First-principles data

PBEsol with spin–orbit coupling run on WMo [Fd-3m, cubic] finished: free-carrier plasma frequency = 7.1 eV, r.m.s. band velocity at the Fermi level = 0.81 ×10⁶ m/s, total DOS at the Fermi level (both spins) = 0.45 per eV per atom, total e–ph coupling constant = 0.32, transport electron-phonon coupling constant = 0.32, energy below which phonons contribute 50% of the transport coupling constant λtr = 21 meV
PBEsol with spin–orbit coupling run on Ir2ZrIn [I4/mmm, tetragonal] finished: plasma frequency along the a axis = 2.4 eV, c-axis plasma frequency = 8.1 eV
PBEsol with spin–orbit coupling run on D022 hafnium trialuminide finished: free-carrier plasma frequency = 4.8 eV, r.m.s. band velocity at the Fermi level = 0.69 ×10⁶ m/s, total DOS at the Fermi level (both spins) = 0.31 per eV per atom, total e–ph coupling constant = 0.20, transport electron-phonon coupling constant = 0.21, energy below which phonons contribute 50% of the transport coupling constant λtr = 24 meV
r²SCAN run on La2IrPt3Al4 [P-4m2, tetragonal] finished: plasma frequency along the a axis = 4.4 eV, c-axis plasma frequency = 2.9 eV
PBEsol with spin–orbit coupling run on NaCl-type yttrium monobismuthide finished: free-carrier plasma frequency = 2.7 eV, r.m.s. band velocity at the Fermi level = 0.67 ×10⁶ m/s, Allen–Dynes logarithmically averaged phonon energy = 12 meV, Allen–Dynes root-mean-square phonon frequency ω2 = 14 meV, λ⟨(ħω)²⟩ = 29 meV², energy below which phonons contribute 50% of the EPC constant λ = 17 meV
r²SCAN run on Zr3Ga5 [Cmcm] finished: free-carrier plasma frequency = 3.1 eV, r.m.s. band velocity at the Fermi level = 0.44 ×10⁶ m/s, total DOS at the Fermi level (both spins) = 0.34 per eV per atom, total e–ph coupling constant = 0.32, transport electron-phonon coupling constant = 0.33, energy below which phonons contribute 50% of the transport coupling constant λtr = 16 meV
r²SCAN run on Mo6AlGe [Pm-3, cubic] finished: free-carrier plasma frequency = 5.1 eV, r.m.s. band velocity at the Fermi level = 0.53 ×10⁶ m/s, total DOS at the Fermi level (both spins) = 0.52 per eV per atom, total e–ph coupling constant = 0.48, transport electron-phonon coupling constant = 0.47, energy below which phonons contribute 50% of the transport coupling constant λtr = 23 meV
r²SCAN run on Y3Ir2AuIn3 [P-62m, hexagonal] finished: free-carrier plasma frequency = 4.0 eV, r.m.s. band velocity at the Fermi level = 0.42 ×10⁶ m/s, total DOS at the Fermi level (both spins) = 0.76 per eV per atom, total e–ph coupling constant = 0.64, transport electron-phonon coupling constant = 0.62, energy below which phonons contribute 50% of the transport coupling constant λtr = 11 meV
r²SCAN run on BaCaAg4 [P6/mmm, hexagonal] finished: free-carrier plasma frequency = 4.3 eV, r.m.s. band velocity at the Fermi level = 0.77 ×10⁶ m/s, Allen–Dynes logarithmically averaged phonon energy = 7.1 meV, Allen–Dynes root-mean-square phonon frequency ω2 = 9.7 meV, λ⟨(ħω)²⟩ = 21 meV², energy below which phonons contribute 50% of the EPC constant λ = 6.7 meV
r²SCAN run on Y2Zn17 [R-3m, rhombohedral] finished: plasma frequency along the a axis = 4.4 eV, c-axis plasma frequency = 4.6 eV
PBEsol with spin–orbit coupling run on La3Pt2CuIn3 [P-62m] finished: plasma frequency along the a axis = 2.3 eV, c-axis plasma frequency = 4.7 eV
r²SCAN run on CaNiAl9 [P63/mmc, hexagonal] finished: plasma frequency along the a axis = 4.6 eV, c-axis plasma frequency = 5.1 eV
r²SCAN run on Cu3Sn [P63/mmc, hexagonal] finished: plasma frequency along the a axis = 7.4 eV, c-axis plasma frequency = 7.4 eV
PBEsol with spin–orbit coupling run on WAl12 [Im-3, cubic] finished: free-carrier plasma frequency = 3.5 eV, r.m.s. band velocity at the Fermi level = 0.52 ×10⁶ m/s, total DOS at the Fermi level (both spins) = 0.30 per eV per atom, total e–ph coupling constant = 0.31, transport electron-phonon coupling constant = 0.30, energy below which phonons contribute 50% of the transport coupling constant λtr = 28 meV
r²SCAN run on YScPt2Ga2 [P-3m1, trigonal] finished: free-carrier plasma frequency = 5.1 eV, r.m.s. band velocity at the Fermi level = 0.63 ×10⁶ m/s, total DOS at the Fermi level (both spins) = 0.45 per eV per atom, total e–ph coupling constant = 0.59, transport electron-phonon coupling constant = 0.66, energy below which phonons contribute 50% of the transport coupling constant λtr = 8.2 meV
r²SCAN run on LaMgPd2P2 [P-3m1] finished: plasma frequency along the a axis = 4.4 eV, c-axis plasma frequency = 2.2 eV
r²SCAN run on β-niobium monohydride finished: free-carrier plasma frequency = 5.7 eV, r.m.s. band velocity at the Fermi level = 0.73 ×10⁶ m/s, Allen–Dynes logarithmically averaged phonon energy = 23 meV, Allen–Dynes root-mean-square phonon frequency ω2 = 50 meV, λ⟨(ħω)²⟩ = 760 meV², energy below which phonons contribute 50% of the EPC constant λ = 20 meV
r²SCAN run on MgZr4Rh [P4/mmm, tetragonal] finished: plasma frequency along the a axis = 4.0 eV, c-axis plasma frequency = 2.2 eV
GGA-PBEsol run on AgCr2Te4 [Fd-3m, cubic] finished: ωp for majority-spin electrons = 1.7 eV, majority-spin density of states at the Fermi level = 0.30 per eV per atom, λep for majority-spin carriers = 0.62, majority-spin transport electron-phonon coupling constant = 0.62, ωp for minority-spin electrons = 1.7 eV, minority-spin DOS at EF = 0.11 per eV per atom
r²SCAN run on Mg4In2N [I41/amd, tetragonal] finished: free-carrier plasma frequency = 3.8 eV, r.m.s. band velocity at the Fermi level = 0.84 ×10⁶ m/s, total DOS at the Fermi level (both spins) = 0.14 per eV per atom, total e–ph coupling constant = 0.16, transport electron-phonon coupling constant = 0.15, energy below which phonons contribute 50% of the transport coupling constant λtr = 16 meV
r²SCAN run on Er5Si3 [P63/mcm, hexagonal] finished: plasma frequency along the a axis = 1.9 eV, c-axis plasma frequency = 2.0 eV
GGA-PBEsol run on Pt5Se4 [P21/c] finished: free-carrier plasma frequency = 3.4 eV, r.m.s. band velocity at the Fermi level = 0.49 ×10⁶ m/s, total DOS at the Fermi level (both spins) = 0.33 per eV per atom, total e–ph coupling constant = 0.23, transport electron-phonon coupling constant = 0.23, energy below which phonons contribute 50% of the transport coupling constant λtr = 14 meV
PBEsol with spin–orbit coupling run on Hf4CN3 [Pm-3m, cubic] finished: free-carrier plasma frequency = 7.4 eV, r.m.s. band velocity at the Fermi level = 0.96 ×10⁶ m/s, Allen–Dynes logarithmically averaged phonon energy = 29 meV, Allen–Dynes root-mean-square phonon frequency ω2 = 43 meV, λ⟨(ħω)²⟩ = 1000 meV², energy below which phonons contribute 50% of the EPC constant λ = 21 meV
PBEsol with spin–orbit coupling run on Cu2GeTe3 [Imm2] finished: plasma frequency along the a axis = 1.7 eV, ħω_p,b = 1.4 eV, c-axis plasma frequency = 1.4 eV
r²SCAN run on Sc2MgGa2 [P4/mbm, tetragonal] finished: plasma frequency along the a axis = 3.1 eV, c-axis plasma frequency = 4.2 eV
r²SCAN run on HfCuSiAs [P4/nmm, tetragonal] finished: free-carrier plasma frequency = 3.6 eV, r.m.s. band velocity at the Fermi level = 0.73 ×10⁶ m/s, Allen–Dynes logarithmically averaged phonon energy = 23 meV, Allen–Dynes root-mean-square phonon frequency ω2 = 29 meV, λ⟨(ħω)²⟩ = 150 meV², energy below which phonons contribute 50% of the EPC constant λ = 27 meV
r²SCAN run on MgNiGe [Pnma, orthorhombic] finished: plasma frequency along the a axis = 3.5 eV, ħω_p,b = 5.6 eV, c-axis plasma frequency = 4.5 eV
PBEsol with spin–orbit coupling run on C14 Laves phase ThTc2 finished: free-carrier plasma frequency = 3.5 eV, r.m.s. band velocity at the Fermi level = 0.33 ×10⁶ m/s, total DOS at the Fermi level (both spins) = 0.80 per eV per atom, total e–ph coupling constant = 0.66, transport electron-phonon coupling constant = 0.65, energy below which phonons contribute 50% of the transport coupling constant λtr = 11 meV
PBEsol with spin–orbit coupling run on WGe2 [Pnma] finished: free-carrier plasma frequency = 1.5 eV, r.m.s. band velocity at the Fermi level = 0.31 ×10⁶ m/s, total DOS at the Fermi level (both spins) = 0.15 per eV per atom, total e–ph coupling constant = 0.10, transport electron-phonon coupling constant = 0.10, energy below which phonons contribute 50% of the transport coupling constant λtr = 22 meV
PBEsol with spin–orbit coupling run on BaRh2Sn2 [I4/mmm, tetragonal] finished: plasma frequency along the a axis = 3.0 eV, c-axis plasma frequency = 4.2 eV
r²SCAN run on SrPt2 [Fd-3m] finished: free-carrier plasma frequency = 4.5 eV, r.m.s. band velocity at the Fermi level = 0.46 ×10⁶ m/s, Allen–Dynes logarithmically averaged phonon energy = 11 meV, Allen–Dynes root-mean-square phonon frequency ω2 = 11 meV, λ⟨(ħω)²⟩ = 70 meV², energy below which phonons contribute 50% of the EPC constant λ = 11 meV
r²SCAN run on LaRhAs [I41md, tetragonal] finished: plasma frequency along the a axis = 3.3 eV, c-axis plasma frequency = 2.5 eV